Computed values

Calculations on P41212 Ti5Si4(001) on P4/nmm LaOF(001) with r²SCAN+rVV10 yield a minimum distance across the interface d_min of 1.95 Å and an interfacial dipole of 0.288 eV. Calculations on I4/m Nb5Te4(100) on Pnma Sr3SiO(100) with r²SCAN+rVV10 yield a minimum distance across the interface d_min of 3.40 Å and an interfacial dipole of 1.95 eV. With r²SCAN+rVV10, we obtain for the cubic Co₂MnSi (110)/tetragonal Si₃Ge (112) [diamond structure (110)] interface a minimum distance across the interface d_min of 2.22 Å and an interfacial dipole of -0.01 eV. With r²SCAN+rVV10, we obtain for the cubic Li (110)/orthorhombic Zn₂SnO₄ (010) [spinel (110)] interface a minimum distance across the interface d_min of 1.84 Å and an interfacial dipole of -0.83 eV. Calculations on the rhombohedral Ba₂BiSbO₆ (112̄0)/cubic Y₃Al₅O₁₂ (110) interface with r²SCAN+rVV10 yield a minimum distance across the interface d_min of 1.77 Å. Calculations on Imm2 SrSi6N8(010) on P3221 SiO2(10-10) with r²SCAN+rVV10 yield a minimum distance across the interface d_min of 1.64 Å. Calculations on the cubic Mo (110)/tetragonal HfSiO₄ (101) interface, coincidence cell 2 with r²SCAN+rVV10 yield a minimum distance across the interface d_min of 2.22 Å and an interfacial dipole of 1.55 eV. With r²SCAN+rVV10, we obtain for the hexagonal Os (101̄0)/tetragonal Bi₂O₂Se (112) interface a minimum distance across the interface d_min of 2.12 Å. Calculations on the orthorhombic CrB (010)/monoclinic BiS₂ (101̄) interface with r²SCAN+rVV10 yield a minimum distance across the interface d_min of 2.03 Å and an interfacial dipole of -0.77 eV. Calculations on the orthorhombic Nb₅B₆ (010)/tetragonal LuVO₄ (110) interface with r²SCAN+rVV10 yield a minimum distance across the interface d_min of 1.99 Å and an interfacial dipole of -0.755 eV. Calculations on the hexagonal NbN (101̄0)/cubic Cu₃NbSe₄ (100) interface with r²SCAN+rVV10 yield a minimum distance across the interface d_min of 1.87 Å. With r²SCAN+rVV10, we obtain for the tetragonal Ta₅Si₃ (101)/orthorhombic ZnGeN₂ (010) interface a minimum distance across the interface d_min of 2.04 Å and an interfacial dipole of -0.38 eV. Calculations on the cubic TbHg (100)/cubic ZnAl₂O₄ (100) interface with r²SCAN+rVV10 yield a minimum distance across the interface d_min of 2.19 Å and an interfacial dipole of -2.57 eV.